r2SCAN run on cubic AuBaSbSr (F4̄3m) finished: lowest zone-centre optic mode frequency (negative when imaginary) = 42.21 cm-1, mean coefficient of linear thermal expansion at room temperature = 20.66 ppm/K, overall Grueneisen parameter (T = 300 K) = 1.878, C_p at room temperature = 102.00 J/(mol K), entropy at 298.15 K = 214.52 J/(mol K)
PET-OMAD-S (machine-learned potential) run on HfPtPd2 (P4/mmm) finished: lowest zone-centre optic mode frequency (negative when imaginary) = 109.0 cm-1, mean coefficient of linear thermal expansion at room temperature = 9.664 ppm/K, overall Grueneisen parameter (T = 300 K) = 2.219, C_p at room temperature = 98.12 J/(mol K), entropy at 298.15 K = 149.96 J/(mol K)
r2SCAN run on trigonal AsB₃PSb (P3m1) finished: lowest zone-centre optic mode frequency (negative when imaginary) = 107.5 cm-1, mean coefficient of linear thermal expansion at room temperature = 4.148 ppm/K, linear thermal expansivity normal to the c-axis at room temperature = 4.364 ppm/K, c-axis coefficient of thermal expansion (CTE) at room temperature = 3.717 ppm/K, overall Grueneisen parameter (T = 300 K) = 0.844, C_p at room temperature = 102.54 J/(mol K)
PBEsol run on Sc2InGaN4 (Cmmm) finished: lowest zone-centre optic mode frequency (negative when imaginary) = 87.29 cm-1, mean coefficient of linear thermal expansion at room temperature = 11.33 ppm/K, overall Grueneisen parameter (T = 300 K) = 2.229, C_p at room temperature = 164.00 J/(mol K), entropy at 298.15 K = 161.12 J/(mol K)